First-principles data

crystal & symmetry & case & method & remark & result \\
\hline
Ti2CoPt & P2/m & - & DFT-r2SCAN & - & mean Bader basin volume (Ti) 9.8 Å³; mean Bader basin volume (Co) 16.7 Å³; mean Bader basin volume (Pt) 21.4 Å³ \\
LaTa2Ir2 & I4/mmm & - & TM & - & density of states within about 0.4 eV of the Fermi level 0.616 states/eV per atom \\
orthorhombic dicobalt silicide (101) contact to hexagonal yttrium fluorosulfide (0001) & - & - & r2SCAN+rVV10 with HSE06 band edges & this method failed a lab check: a barrier's change between two metals on one substrate & electron barrier 1.89 eV; hole barrier 1.64 eV \\
Nb5Ge3B & P63/mcm & - & DFT-r2SCAN & - & field gradient Vzz (Ge) 9.10 ×10²¹ V/m²; field gradient's asymmetry (Ge) 0.88; quadrupole coupling size (Ge) 43.1 MHz; highest NQR line (Ge) 6.71 MHz; field gradient Vzz (B) 0.62 ×10²¹ V/m²; field gradient's asymmetry (B) 0.00 \\
Cu3TaSe2S2 & Cmm2 & electrons as charge carriers & HSE06 + SOC & - & Seebeck coefficient at 900 K (doping 1e+18 per cm³) -747 μV/K; Seebeck coefficient at 900 K (doping 1e+19 per cm³) -548 μV/K; Seebeck coefficient at 900 K (doping 1e+20 per cm³) -350 μV/K; Seebeck coefficient at 900 K (doping 1e+21 per cm³) -154 μV/K \\
Ca4PtO6 & R-3c & neutral Ca vacancy, site 6a at 0 0 0.25, Ca-rich & DFT-r2SCAN & - & unrelaxed formation energy 8.05 eV; change of net moment 2 μB \\
C9H16CuN2O7 & P-1 & - & r2SCAN+rVV10 & - & other spins edge below the valence band top 0.17 eV; other spins edge above the conduction band bottom 1.17 eV \\
pyrophanite (MnTiO3) & R-3 & start: r²SCAN & DFT (r2SCAN) & - & band gap of the r2SCAN run from which G0W0 starts 2.06 eV \\
HfMoCu & P4/nmm & - & DFT-r2SCAN & - & states at Fermi level with spin-orbit coupling 0.43 per eV per atom \\
NbSe2Br2 & P-1 & - & r2SCAN+rVV10 shifted to the HSE06 gap & - & refractive index at long wavelengths 2.60; electronic permittivity 6.78; refractive index at 589 nm 2.87; birefringence at long wavelengths 0.212; birefringence at 589 nm 0.344; onset of direct absorption at 1 per μm 2.02 eV \\
alpha-Mn2SiO4 & - & - & vdW-DF-cx & - & calculated least direct gap 1.43 eV \\
SrHgPaBr6 & P-31c & - & r2SCAN+rVV10 & - & magnetisation 0.032 T \\
LaPd3Ga4 & P4/mmm & - & DFT-r2SCAN & - & interband ε2 (3 eV) 8.7; interband ε2 (5 eV) 5.3 \\
NbW3O8 & Pmmm & - & DFT-PBEsol & - & formation energy -2.10 eV/atom \\
NbMoTi4Si2C8 & Pm & - & DFT-HSE06 & - & volume 12.3 Å³/atom \\
CdHgOSe & Pca21 & (100) slab, 16.7 Å film & DFT-PBEsol & - & calculated band gap 0.19 eV \\
NbPN3 & Amm2 & - & DFT-r2SCAN & - & states at the Fermi level 0.14 per eV per atom \\
Ca3Au8Al3 & C2/m & - & DFT-r2SCAN & - & elastic constant (C46) 2.8 GPa \\
PtPd3Co4 & I4/mmm & - & PBEsol+SOC & - & density of states within about 0.2 eV of the Fermi level 1.183 states/eV per atom; largest spin moment on one atom 1.840 μB; largest orbital moment on one atom, in size 0.105 μB \\
C16H12N6O2 & P21/c & - & r2SCAN+rVV10 & - & electron density of states mass 1.9 m_e; effective density of conduction states at 300 K 6.7e+19 per cm³; distance to the next conduction band 0.00 eV; hole mass 6.8 m_e; hole density of states mass 6.1 m_e; effective density of valence states at 300 K 3.8e+20 per cm³ \\
V-phase Mg2Cu6Al5 & - & - & DFT-r2SCAN & - & interband ε2 (0.5 eV) 87; interband ε2 (0.75 eV) 58; interband ε2 (1 eV) 47; interband ε2 (1.25 eV) 38; interband ε2 (1.5 eV) 28; interband ε2 (2 eV) 28 \\
tetragonal pentatantalum trisilicide (101)/cubic scandium trialuminide (111) stack & - & - & r2SCAN+rVV10 & - & work of separation 3.09 J/m²; shortest distance across 2.62 Å; contact potential -0.12 eV \\
CdSnAsP & I212121 & (011) surface, ending in half a plane of As over Cd & r2SCAN+rVV10 & - & mean surface energy 0.79 J/m²; mean tensile surface stress averaged over directions 1.8 N/m \\
GaAlAsSb & Cm & (010) slab, 5.3 Å film & DFT-HSE06 & doubtful: it includes the strain energy of another functional's geometry & surface energy 0.18 J/m2 \\